Computed values

K₃NbTe₄ in I-43m by r²SCAN+rVV10 => unit cell volume 604.3 Å³, number of formula units Z 2
CrB-type yttrium monosilicide in Cmcm by r2SCAN => volume of the unit cell 173.8 Å³, number of atoms in the cell 8
SrMg₂La in P4/mmm by LDA => cell volume (4 atoms) 124.2 Å³
ScPbPBr2 in P-6m2 by LDA => conventional cell volume 169.0 Å³, number of formula units Z 1, volume per atom 33.80 Å³
Ba₂Rh in P-3m1 by SOGGA => cell volume (Z = 1) 117.5 Å³, volume per atom 39.18 Å³
KCdInSe₃ in Cc by r²SCAN+rVV10 => unit cell volume (Z = 16) 2884 Å³
NaGaH₃ in P-3 by r2SCAN => unit cell volume 147.6 Å³, number of atoms in the cell 10, volume per atom 14.76 Å³
TaRu3Si2 in P4/mmm by r²SCAN+D3(BJ)-ATM => unit cell volume 80.04 Å³, number of formula units Z 1
ordered PbZr₀.₅Ti₀.₅O₃ in P4/mmm by PBEsol (remark: doubtful) => cell volume V 131.9 Å³, number of atoms in the cell 10
FeNiHf₂O₆ in R3 by CHGNet 0.3.0 (machine-learned potential) => unit-cell volume (hexagonal axes) 353.6 Å³, number of formula units Z 3
TiMg in R-3m by r2SCAN => unit cell volume (hexagonal axes) 114.5 Å³, number of atoms in the cell 6
nickel monoboride in Cmcm by WC => volume of the conventional unit cell (Z = 4) 63.25 Å³, volume per atom 7.906 Å³
V₂AsO₆ in C2 by r²SCAN+U => cell volume V 527.6 Å³, number of atoms in the cell 54
shandite-type Co₃Sn₂S₂ by vdW-DF2 => cell volume V (hexagonal axes) 373.2 Å³, number of atoms in the cell 21
Zr3Ti2Si3 in P63/mcm by PBE => unit cell volume (Z = 2) 281.3 Å³
NbW₂GeSi₅ in Cm by PBEsol => unit cell volume 251.3 Å³, number of atoms in the cell 18, volume per atom 13.96 Å³
CsKTeO3 in P63 by PBE => unit-cell volume 291.8 Å³, number of atoms in the cell 12
FrYbMnSe₃ in Cmcm by r²SCAN+rVV10 => cell volume (24 atoms) 736.3 Å³
Ba₂SrUO₆ in P2₁/c by r2SCAN => conventional cell volume 348.6 Å³, number of atoms in the cell 20, volume per atom 17.43 Å³
TiIr₂In in Fm-3m by LDA => volume of the conventional unit cell (16 atoms) 243.6 Å³, volume per atom 15.22 Å³
GaV₃O₈ in Cm by r²SCAN+U => unit cell volume (24 atoms) 273.1 Å³
Cr4USe8 in R-3m by r2SCAN => unit cell volume (hexagonal axes) 906.8 Å³, number of formula units Z 3, volume per atom 23.25 Å³
TaZrTi₂O₈ in Cmm2 by PBEsol => conventional cell volume 272.5 Å³, number of atoms in the cell 24
MgNa2SiSe4 in I-42m by PBEsol => cell volume (16 atoms) 435.5 Å³